[r2SCAN+rVV10] magnesium vanadium sulfide Mg3VS4 (I4/mmm): largest site-resolved magnetic moment = 2.45 μB, magnetisation μ_0M = 0.00 T, energy of the lowest non-ferromagnetic order relative to the ferromagnetic state = -63 meV per magnetic atom
[DFT-r2SCAN] Lu2CN2O2 (P-3m1): lowest zone-center optical phonon frequency (negative if imaginary) = 93.87 cm^-1, orientationally averaged electronic relative permittivity ε_r,∞ = 3.916, polarization-averaged long-wavelength refractive index = 1.979, signed birefringence (n_ε − n_ω) = 0.297
[DFT-r2SCAN] Ca3Au4Ga7 intermetallic (C2/m): bulk modulus B = 77 GPa
[r2SCAN + spin-orbit coupling] DyMgIn intermetallic (P-62m) (remark: The undoped crystal's own electrons and holes change the coefficient by 10 μV/K or more up to 10²⁰ per cm³ at 300 K, up to 10²¹ at 600 K and up to 10²¹ at 900 K, and the second set's often at heavier doping and lower temperature too. Those values, of which some even have their sign reversed, hang on the overlap, and on giving electrons and holes the same relaxation time. r2SCAN can close a real gap. In the DFT code and without spin-orbit coupling, HSE06 gives these bands no gap): electrical conductivity per relaxation time σ/τ of the undoped material at 300 K = 61 ×10¹⁸ per Ω m s, electrical conductivity per relaxation time σ/τ of the undoped material at 600 K = 61 ×10¹⁸ per Ω m s, electrical conductivity per relaxation time σ/τ of the undoped material at 900 K = 63 ×10¹⁸ per Ω m s
[DFT-r2SCAN] Li3Pu2ZrS6 (C2/m): electric field gradient V_zz at Zr = -1.82 ×10²¹ V/m², Zr quadrupolar asymmetry parameter η_Q = 0.48, Zr quadrupolar coupling constant C_Q (absolute value) = 7.73 MHz, position of the highest-frequency peak in the zirconium NQR spectrum = 2.23 MHz
[r2SCAN+rVV10] Sr3CoPtO6 (R-3c), Al substituting for Pt, 1 in 4: total magnetization of the cell = 13 μB, largest atomic spin magnetic moment = 2.722 μB
[r2SCAN+rVV10 with HSE06 band edges] MgAl2C2(0001) (P-3m1)/MoSe2(0001) (P6_3/mmc) stack: hole barrier from the film into the substrate = 0.982 eV, electron barrier from the substrate into the film = 2.11 eV
[DFT-HSE06] MgIn2Br3Cl (Immm): computed minimum direct band gap = 3.28 eV, computed band gap including spin-orbit coupling = 3.25 eV
[r2SCAN+U shifted to the HSE06 gap] nickel oxide Ni15O28 (P-1): RI (long-wavelength limit) = 2.74, high-frequency dielectric constant ε_∞ = 7.51, refractive index at 589 nm = 3.06, long-wavelength birefringence = 0.617, birefringence at a wavelength of 589 nm = 0.803, direct absorption onset at α = 1 μm⁻¹ = 2.28 eV
[r2SCAN and r2SCAN+rVV10] P2TeS6 (R3): ordinary index of refraction n_o (E ⊥ c) = 3.017, index of refraction for c-polarized light = 2.274
[DFT-r2SCAN] MgHgS2 (P3m1), at 300 K: cutoff frequency for 50% of the phonon heat transport = 98 cm^-1, cutoff frequency for 90% of the phonon heat transport = 149 cm^-1
[DFT-r2SCAN] La2ONBr (C2/m): electron effective mass m_n* (density of states) = 3.5 m_e, electron effective density of states (Nc) at 300 K = 1.7e+20 per cm³, energy offset of the second conduction band from the first = 0.70 eV, effective mass of a hole (m*_h) = 2.2 m_e, hole DOS mass m_dh = 5.2 m_e, effective DOS N_v (T = 300 K) = 3e+20 per cm³
[G0W0@r2SCAN] KGaTe2 (C2/c), against: water: computed electronic energy gap E_g in the G0W0 approximation = 2.68 eV
[DFT-r2SCAN] calcium platinum arsenide CaPtAs (I4_1md): modulus of elasticity in shear = 34.0 GPa, E = 91.2 GPa, Poisson ratio = 0.34, mass density = 8.07 g/cm^3, K = 90.4 GPa, universal anisotropy index A^U = 0.23
[r2SCAN+rVV10] WN(10-12) (P-6m2)/BaMoO3(100) (Pm-3m) stack: work of interfacial separation = 3.86 J/m2, shortest interatomic distance across the interface = 1.96 Å, contact potential = 1.15 eV
[r2SCAN+U] Y2Co(SO4)2(TeO3)2 (P-1): Bader volume averaged over Y sites = 12.3 Å³, Bader volume averaged over Co sites = 8.8 Å³, Bader volume averaged over Te sites = 19.2 Å³, Bader volume averaged over S sites = 3.5 Å³, Bader volume averaged over O sites = 14.8 Å³